DFT results

Task: estimate the HISS result for PdCo8 [I4/mmm].
Answer: unit cell volume 226.4 Å³, number of atoms in the cell 18 and volume per atom 12.58 Å³

Task: estimate the PBE+D3 result for dhcp La [P63/mmc].
Answer: unit-cell volume (4 atoms) 137.2 Å³ and volume per atom 34.29 Å³

Q: What does r2SCAN+rVV10 give for Th4GeAsS2 [P2/m]?
A: The volume of the conventional unit cell (Z = 1) is 203.0 Å³.

Task: estimate the r2SCAN result for LuSc5Se4Te4 [P-1].
Answer: volume of the conventional unit cell 373.0 Å³ and number of formula units Z 1

Q: What does PET-MAD-S 1.6 (machine-learned potential) give for Fr2PIBr4 [I4mm]?
A: The unit-cell volume (16 atoms) is 651.1 Å³.

Q: What does MS-B86bl give for CsK4CuO2S [P4/mmm]?
A: The volume of the unit cell (Z = 1) is 273.6 Å³ and the volume per atom is 30.40 Å³.

Task: estimate the MACE-MPA-0 (machine-learned potential) result for ZrPt4Hg4 [I4/mmm].
Answer: volume of the unit cell 331.8 Å³ and number of atoms in the cell 18

Q: What does PBE give for MnP-type CrP [Pnma]?
A: The volume of the conventional unit cell (8 atoms) is 97.44 Å³ and the volume per atom is 12.18 Å³.